We ran HSE06 on ordered Ga<sub>0.75</sub>Al<sub>0.25</sub>N(010) surface in Pm, no. 6 (GaAlN<sub>2</sub> termination above Ga<sub>2</sub>N<sub>2</sub>, from the bulk band edges) and found that its surface ionization energy is 6.44 eV.

When SrMg<sub>2</sub>N<sub>2</sub>(001) surface in Pnma, no. 62 is calculated with r²SCAN, the surface ionization energy is 2.51 eV.

When the (010) surface of Ca2TiO4 in Fddd (ending in 2 O over Ca, from the bulk band edges) is calculated with r²SCAN, the surface ionization energy is 6.95 eV.

We ran r²SCAN on Sr<sub>3</sub>MgGe<sub>2</sub>(121) surface in Ibam, no. 72 (Sr termination above Sr and SrMg, from the bulk band edges) and found that its surface ionization energy is 2.29 eV.

We ran r²SCAN on TlAuS<sub>2</sub>(110) surface in P4/mbm, no. 127 and found that its surface ionization energy is 4.13 eV.

We ran r2SCAN+rVV10 on Ba<sub>2</sub>As<sub>2</sub>S<sub>5</sub>(100) surface in Pca2<sub>1</sub>, no. 29 (S (out of AsS) termination above As (out of AsS), S, S, Ba<sub>2</sub>S, As<sub>2</sub>S, S, Ba<sub>2</sub>S, S, S, AsS, AsS, S, S, Ba<sub>2</sub>S, S, As<sub>2</sub>S, Ba<sub>2</sub>S, S, S, AsS, AsS and S, from the bulk band edges) and found that its surface ionization energy is 5.41 eV.

We ran HSE06 on the (010) surface of LaO2 in C2/m (4.1 Å film) and found that its surface ionization energy is 5.03 eV.

We ran HSE06 on the (211) surface of Y3Au3Sb4 in I-43d (ending in Au over Sb, from the bulk band edges) and found that its surface ionization energy is 5.32 eV.

We ran r2SCAN+rVV10 on the (10-12) surface of CdZnSe2 in P3m1 (ending in half a plane of Zn over Se, from the bulk band edges) and found that its surface ionization energy is 6.10 eV.

We ran PBEsol on NiAs-type magnesium telluride(11-24) surface in P6<sub>3</sub>/mmc, no. 194 and found that its surface ionization energy is 5.04 eV.

We ran r²SCAN on Ba<sub>2</sub>TmNbO<sub>6</sub>(110) surface in Fm-3m, no. 225 (2 O termination above Ba<sub>2</sub>TmNbO<sub>2</sub>, from the bulk band edges) (remark: 4f levels left out) and found that its surface ionization energy is 6.04 eV.

We ran BLYP+D3 on the (11-20) surface of Cd4S3Te in R3m (8.5 Å film) and found that its surface ionization energy is 5.17 eV.

We ran PBEsol on rocksalt neodymium nitride(110) surface (3.5 Å thick film) and found that its surface ionization energy is 1.65 eV.

When CuB3SeS3 (100) in C2/m is calculated with r²SCAN, the surface ionization energy is 5.32 eV.

We ran r2SCAN+rVV10 on Ba<sub>2</sub>PdTiO<sub>6</sub>(211) surface in Fm-3m, no. 225 and found that its surface ionization energy is 5.46 eV.

When CaY<sub>2</sub>Ge<sub>4</sub>O<sub>12</sub>(021) surface in Cmme, no. 67 is calculated with r²SCAN, the surface ionization energy is 6.43 eV.